DFT results

According to DFT-PBEsol, Mg5Zn2O7 in R-3m, No. 166 has a cell volume V (hexagonal axes, 42 atoms) of 397.0 Å³.
According to DFT-r2SCAN, Hf3RhCu2 in P4/mmm, No. 123 has a unit-cell volume (Z = 1) of 101.2 Å³.